{"formula": "OsNbLi2O6", "sg": "R-3", "xc": "DFT-PBEsol", "conventional cell volume (hexagonal axes, 30 atoms) [Å³]": 310.8, "volume per atom [Å³]": 10.36}
{"formula": "ZnCo2Si", "sg": "Fm-3m", "xc": "DFT-r2SCAN", "conventional cell volume (Z = 4) [Å³]": 173.1}
{"formula": "W4V5", "sg": "I4/mmm", "xc": "DFT-PBEsol", "volume of the conventional unit cell [Å³]": 254.5, "number of formula units Z": 2}
{"formula": "Ba2Pd2Ag", "sg": "C2/m", "xc": "AM05", "volume of the conventional unit cell [Å³]": 258.3, "number of formula units Z": 2}
{"formula": "In7Mg5Ba", "sg": "Imm2", "xc": "DFT-r2SCAN", "conventional cell volume (Z = 2) [Å³]": 659.9}
{"formula": "YCuSe2", "sg": "P3m1", "xc": "r2SCAN+rVV10", "conventional cell volume [Å³]": 91.00, "number of atoms in the cell": 4}
{"formula": "SnCaN2", "sg": "R-3m", "xc": "DFT-PBE", "unit cell volume (hexagonal axes) [Å³]": 160.9, "number of atoms in the cell": 12}
{"formula": "Tc2MoZr", "sg": "Fm-3m", "xc": "DFT-PBEsol", "cell volume V [Å³]": 252.5, "number of formula units Z": 4, "volume per atom [Å³]": 15.78}
{"formula": "CdBa2As2", "sg": "Ibam", "xc": "DFT-r2SCAN", "unit cell volume [Å³]": 657.6, "number of formula units Z": 4}
{"formula": "Al2Tl2P2SbAs", "sg": "Pm", "xc": "DFT-PBE", "volume of the conventional unit cell (8 atoms) [Å³]": 220.0}
{"formula": "SnGeSi8", "sg": "R3m", "xc": "GFN1-xTB (tight binding)", "unit cell volume (hexagonal axes) [Å³]": 690.9, "number of atoms in the cell": 30, "volume per atom [Å³]": 23.03}
{"formula": "PtInSb", "sg": "F-43m", "xc": "DFT-r2SCAN", "volume of the conventional unit cell (Z = 4) [Å³]": 271.7}
{"formula": "TiAg3Te4", "sg": "P-43m", "xc": "DFT-r2SCAN", "volume of the conventional unit cell (8 atoms) [Å³]": 268.7}
{"formula": "CrNbSi", "sg": "P-62m", "xc": "MACE-MPA-0 (machine-learned potential)", "unit cell volume (Z = 3) [Å³]": 126.5}
{"formula": "calcite-type magnesium carbonate", "xc": "DFT-r2SCAN", "cell volume V (hexagonal axes) [Å³]": 278.4, "number of formula units Z": 6}
{"formula": "Na3LiBi2", "sg": "P321", "xc": "DFT-r2SCAN", "unit cell volume (18 atoms) [Å³]": 492.1}
{"formula": "Zr2HfN3", "sg": "Immm", "xc": "DFT-PBEsol", "conventional cell volume [Å³]": 140.0, "number of formula units Z": 2}
{"formula": "V2CSb", "sg": "P63/mmc", "xc": "DFT-r2SCAN", "volume of the conventional unit cell [Å³]": 108.4, "number of atoms in the cell": 8}
{"formula": "TeSe2", "sg": "C2", "xc": "rVV10", "remark": "doubtful: it relaxed to a cell whose proportions differ from the given one's by over 8%", "unit-cell volume [Å³]": 175.5, "number of formula units Z": 2, "volume per atom [Å³]": 29.25}
{"formula": "Pd4Rh3Mn2Mg4Ba2", "sg": "R-3m", "xc": "r2SCAN+rVV10", "volume of the conventional unit cell (hexagonal axes, Z = 3) [Å³]": 918.9}
{"formula": "ScTi2Ir3", "sg": "C2/m", "xc": "DFT-PBEsol", "unit-cell volume [Å³]": 181.6, "number of formula units Z": 2}
{"formula": "MoSiC2", "sg": "P63mc", "xc": "DFT-PBEsol", "conventional cell volume [Å³]": 91.84, "number of atoms in the cell": 8, "volume per atom [Å³]": 11.48}
{"formula": "bcc palladium", "xc": "PET-OMAD-S (machine-learned potential)", "volume of the unit cell [Å³]": 29.32, "number of atoms in the cell": 2}
{"formula": "ZrSi2", "sg": "P6422", "xc": "WC", "cell volume V [Å³]": 147.2, "number of formula units Z": 3}